First-principles data

GdNi2 in No. 227; DFT (r2SCAN); volume of the conventional unit cell (Z = 8): 364.8 Å³
Ca6MnO8 in No. 225; hybrid DFT (HSE06); unit cell volume: 823.8 Å³; number of atoms in the cell: 60; volume per atom: 13.73 Å³
HgCd2S3 in No. 9; r2SCAN+rVV10; unit cell volume (24 atoms): 605.3 Å³
high-pressure orthorhombic iron tetraphosphide; SevenNet-0 (machine-learned potential); volume of the unit cell (Z = 4): 284.2 Å³
WCoNi6 in No. 69; DFT (r2SCAN); conventional cell volume (Z = 4): 355.5 Å³
HfZr3Au4Al4 in No. 44; DFT (PBEsol) (remark: doubtful: it relaxed to a cell whose proportions differ from the given one's by over 8%); cell volume V: 432.3 Å³; number of atoms in the cell: 24
GeMgO2 in No. 11; DFT (r2SCAN); volume of the unit cell (8 atoms): 108.5 Å³
Cu2ZnGe2 in No. 156; DFT (r2SCAN); cell volume V: 1235 Å³; number of formula units Z: 15; volume per atom: 16.47 Å³